{"formula": "CoCd2Br6", "sg": "P-31m, trigonal", "xc": "r2SCAN+U+rVV10", "field gradient Vzz (Cd) [×10²¹ V/m²]": 1.32, "field gradient's asymmetry (Cd)": 0.00, "field gradient Vzz (Co) [×10²¹ V/m²]": 8.30, "field gradient's asymmetry (Co)": 0.00, "quadrupole coupling size (Co) [MHz]": 84.3, "highest NQR line (Co) [MHz]": 18.1}
{"formula": "Cs2GeSe2S", "sg": "C2/m, monoclinic", "xc": "r2SCAN+rVV10", "field gradient Vzz (Ge) [×10²¹ V/m²]": -7.93, "field gradient's asymmetry (Ge)": 0.85, "quadrupole coupling size (Ge) [MHz]": 37.6, "highest NQR line (Ge) [MHz]": 5.88, "field gradient Vzz (S) [×10²¹ V/m²]": -14.7, "field gradient's asymmetry (S)": 0.53}
{"formula": "ScBi2Li3S6", "sg": "C2/m, monoclinic", "xc": "r2SCAN meta-GGA", "field gradient Vzz (Bi) [×10²¹ V/m²]": 1.55, "field gradient's asymmetry (Bi)": 0.33, "quadrupole coupling size (Bi) [MHz]": 15.8, "highest NQR line (Bi) [MHz]": 2.61, "field gradient Vzz (Sc) [×10²¹ V/m²]": -0.35, "field gradient's asymmetry (Sc)": 0.62}
{"formula": "G-phase Ni16Hf6Si7", "xc": "r2SCAN meta-GGA", "field gradient Vzz (Hf) [×10²¹ V/m²]": 13.8, "field gradient's asymmetry (Hf)": 0.00, "quadrupole coupling size (Hf) [MHz]": 1126, "highest NQR line (Hf) [MHz]": 241}
{"formula": "Rh2K2GeO6", "sg": "C2/m, monoclinic", "xc": "r2SCAN meta-GGA", "field gradient Vzz (K) [×10²¹ V/m²]": -4.95, "field gradient's asymmetry (K)": 0.24, "quadrupole coupling size (K) [MHz]": 7.22, "highest NQR line (K) [MHz]": 3.65, "field gradient Vzz (Rh) [×10²¹ V/m²]": -1.44, "field gradient's asymmetry (Rh)": 0.04}
{"formula": "Cu13P2", "sg": "P-1, triclinic", "xc": "r2SCAN meta-GGA", "field gradient Vzz (P) [×10²¹ V/m²]": 2.30, "field gradient's asymmetry (P)": 0.53}
{"formula": "Y2RaSi2O7F2", "sg": "P-1, triclinic", "xc": "r2SCAN meta-GGA", "field gradient Vzz (Ra) [×10²¹ V/m²]": -28.6, "field gradient's asymmetry (Ra)": 0.89}
{"formula": "PdPt2AgB", "sg": "P4/mmm", "xc": "r2SCAN meta-GGA", "field gradient Vzz (B) [×10²¹ V/m²]": 0.56, "field gradient's asymmetry (B)": 0.00, "quadrupole coupling size (B) [MHz]": 0.545, "highest NQR line (B) [MHz]": 0.273}
{"formula": "AgIrSc2C", "sg": "P4/mmm, tetragonal", "xc": "r2SCAN meta-GGA", "field gradient Vzz (Sc) [×10²¹ V/m²]": -6.97, "field gradient's asymmetry (Sc)": 0.48, "quadrupole coupling size (Sc) [MHz]": 37.1, "highest NQR line (Sc) [MHz]": 7.76, "field gradient Vzz (Ag) [×10²¹ V/m²]": -2.33, "field gradient's asymmetry (Ag)": 0.00}
{"formula": "Rb2PdWS4", "sg": "Fddd", "xc": "r2SCAN+rVV10", "field gradient Vzz (S) [×10²¹ V/m²]": -4.23, "field gradient's asymmetry (S)": 0.71, "quadrupole coupling size (S) [MHz]": 7.09, "highest NQR line (S) [MHz]": 3.84}
{"formula": "Al2Ir2FeCrTi2", "sg": "P-4m2, tetragonal", "xc": "r2SCAN meta-GGA", "field gradient Vzz (Ti) [×10²¹ V/m²]": -1.34, "field gradient's asymmetry (Ti)": 0.94, "quadrupole coupling size (Ti) [MHz]": 7.99, "highest NQR line (Ti) [MHz]": 1.55, "field gradient Vzz (Cr) [×10²¹ V/m²]": -1.02}
{"formula": "Sn2In5Mg5", "sg": "C2/m, monoclinic", "xc": "r2SCAN meta-GGA", "field gradient Vzz (Sn) [×10²¹ V/m²]": 10.3, "field gradient's asymmetry (Sn)": 0.46}